Computed values

When Ca2IrGa6 (space group C2/m) is calculated with DFT-r2SCAN, the per-atom electron population of the occupied Ir(5d) states is 8.1, the barycentre of the filled part of the Ir 5d band referenced to the Fermi energy is -2.76 eV, the per-atom electron population of the occupied Ga(4s) states is 1.2, the barycentre of the filled part of the Ga 4s band referenced to the Fermi energy is -6.30 eV, the per-atom electron population of the occupied Ga(4p) states is 2.3 and the barycentre of the filled part of the Ga 4p band referenced to the Fermi energy is -3.36 eV.
When ErHf2Sn (space group Cmcm) is calculated with DFT-r2SCAN (remark: 4f moments left out), the net spin moment is 0.0 μB per atom.
When WBe12 (space group I4/mmm) is calculated with DFT-r2SCAN, the width of the hyperbolic region is 0.00 eV and the absorptive part ε_2 of the interband dielectric function averaged from 800 to 2500 nm is 41.
We ran DFT-r2SCAN on Ca5MgCu2 (space group Immm) and found that its mean atoms-in-molecules (AIM) basin volume for Ca is 19.6 Å3, its mean atoms-in-molecules (AIM) basin volume for Mg is 58.4 Å3 and its mean atoms-in-molecules (AIM) basin volume for Cu is 45.9 Å3.
We ran DFT-r2SCAN on Tm3InS6 (space group Pnnm) and found that its per-atom electron population of the occupied Tm(5d) states is 1.8, its per-atom electron population of the occupied In(5s) states is 0.9, its indium 5s band centre (filled states only, valence band top at zero) is -6.41 eV, its per-atom electron population of the occupied In(5p) states is 1.6, its per-atom electron population of the occupied S(3p) states is 4.7 and its sulfur 3p band centre (filled states only, valence band top at zero) is -2.46 eV.
We ran DFT-r2SCAN on the (110) surface of DyAlO3 (space group Pnma) (ending in O over half a plane of O and Dy, from the bulk band edges) (remark: 4f levels left out) and found that its surface ionization potential (IP) is 7.1 eV.
When Ba3SrCu2 (space group C2/m) is calculated with r²SCAN+rVV10, the modulus of rigidity is 7.7 GPa, the E is 19.1 GPa, the Poisson's ratio ν is 0.24, the density is 4.06 g/cm^3, the K is 11.4 GPa and the A^U is 0.89.
When Mn2ScInO6 (space group R3) is calculated with r²SCAN+U, the constant-volume specific heat capacity at 298 K is 0.530 kJ/(kg K).
When Ti11CrAl6N6 (space group P31m) (double counting: fixed, bands: r2scan, kelvin: 600) is calculated with r²SCAN+DMFT at 600 K with a fixed double counting, the proportion of states on the magnetic ions at the poorer edge of the DMFT band gap, defined as 0 if the gap is absent or set by a broad band is 0.00 %.
When PtCuAl6 (space group Pmmm) is calculated with DFT-r2SCAN, the unit-cell parameter c is 7.671 Å.
When GeAs4Se8 (space group F-43m) is calculated with r²SCAN and r²SCAN+rVV10 (remark: signs depend on the cell's orientation), the electronic contribution to the electro-optic coefficient r41 is 1.09 pm/V.
We ran DFT-r2SCAN on Mg8Cu2Zn (space group Immm) and found that its intraband plasma frequency is 5.64 eV, its rms electron group velocity at E_F is 9.32 ×10⁵ m/s, its interconnect figure of merit ρλ is 15.5 ×10⁻¹⁶ Ω m², its lowest Drude plasma frequency is 5.12 eV, its max. plasma freq. is 6.22 eV and its ρλ along the most favorable axis is 13.1 ×10⁻¹⁶ Ω m².